Calculated properties

compound & space group & case & method & work function φ [eV] & measured \\
\hline
PdLaP & P6$_{3}$/mmc, #194 & (10$\bar{1}$2) surface, PdP-terminated, with 2 La beneath & r²SCAN & 3.01 & - \\
BeLuGe & P$\bar{6}$m2, #187 & (11$\bar{2}$2) surface & r²SCAN & 3.91 & - \\
C49 TiSi$_{2}$ & - & (001) surface, terminated by half a layer of TiSi$_{2}$, with TiSi$_{2}$ beneath & r²SCAN & 4.59 & TiSi2 (Fddd): work function 3.95 eV \\
MnBaSb$_{2}$ & I4/mmm, #139 & (001) surface, terminated by 2 Sb, with Ba beneath & r2SCAN+rVV10 & 5.32 & - \\
TiIn2 & Cmmm & (100) surface, 8.5 Å film & LDA & 4.49 & - \\
GaBaGe & P6$_{3}$/mmc, #194 & (11$\bar{2}$8) surface & r2SCAN+rVV10 & 3.16 & - \\
PdPt7S8 & P-4 & (120) surface & r²SCAN & 5.54 & - \\
Ir$_{2}$La$_{6}$O & P2$_{1}$/c, #14 & (101) surface & r²SCAN & 2.77 & - \\
Sn$_{2}$NiCu$_{2}$Au & C2/m, #12 & (100) surface, 13.0 Å film & HSE03 & 4.52 & - \\
Mn4CoAu & P42/mmc & (110) surface & r²SCAN & 4.51 & - \\
ZrRuSi & P-62m & (0001) surface, ending in Zr3Si over Ru3Si2 & r²SCAN & 3.87 & - \\
Pd$_{2}$LaSbP & P4/nmm, #129 & (001) surface, terminated by half a layer of La, with Sb beneath & r²SCAN & 2.76 & - \\
A15 Nb3Ga & Pm-3n & (100) surface, ending in Nb over Nb2Ga & r²SCAN & 3.68 & - \\
C15 Fe$_{2}$Y & - & (110) surface, terminated by half a layer of Fe, with YFe beneath & r²SCAN & 3.56 & - \\
Ag6SiO4(SO4) & I41/amd & (101) surface, ending in O over Ag & r²SCAN & 6.16 & - \\
AuV & P2$_{1}$/m, #11 & (010) surface, 6.9 Å film & HSE06 & 4.08 & - \\